At the r²SCAN level, Zn$_{2}$SrBaF$_{8}$ [I$\bar{4}$, #82] shows a unit cell volume of 371.5 Å³ and a number of formula units Z of 2.